First-principles data

DFT-LDA gives ZrAg2Zn [Fm-3m] a unit cell volume of 265.8 Å³, a number of formula units Z of 4 and a volume per atom of 16.61 Å³.

GFN1-xTB (tight binding) predicts that HfSi2N4 [Pm] has a unit cell volume of 180.6 Å³ and a number of atoms in the cell of 14.

GGA-PBEsol predicts that Hg4S3Te [P-4m2] has a volume of the unit cell of 219.8 Å³ and a number of atoms in the cell of 8.

MACE-MPA-0+D3(BJ) (machine-learned potential) gives Sr3Sb2O4Te2 [R-3m] a cell volume V (hexagonal axes) of 692.8 Å³ and a number of atoms in the cell of 33.

HSE06 hybrid DFT predicts that Sn9C [R3m] has a cell volume (hexagonal axes, 30 atoms) of 940.3 Å³ and a volume per atom of 31.34 Å³.

r2SCAN+rVV10 gives YBiIrO5 [P-1] a unit cell volume of 413.4 Å³ and a number of formula units Z of 4.

rVV10 predicts that Si2SeS3 [P-3m1] has a volume of the conventional unit cell of 235.3 Å³ and a number of formula units Z of 2.

r2SCAN+rVV10 gives Sn5Te6 [R-3m] a unit cell volume (hexagonal axes, 33 atoms) of 1050 Å³.

r2SCAN+rVV10 gives CsNaLiP [R3m] a conventional cell volume (hexagonal axes, Z = 3) of 360.8 Å³ and a volume per atom of 30.07 Å³.

r2SCAN meta-GGA gives Rb2SiF6 [Fm-3m] a cell volume V of 589.7 Å³, a number of formula units Z of 4 and a volume per atom of 16.38 Å³.

r2SCAN meta-GGA gives HfFe4Ni15 [P4/mmm] a cell volume V of 224.4 Å³ and a number of atoms in the cell of 20.

DFT-LDA predicts that PbSnSSe [P2/m] has a volume of the unit cell of 200.5 Å³ and a number of atoms in the cell of 8.